| Crystal | Space group | Case | Theory | Surface electron affinity (EA) [eV] |
|---|---|---|---|---|
| CdZn2S3 | R3m, rhombohedral | (11-20) surface plane, 3.9 Å thick film | r²SCAN+D4 | 3.32 |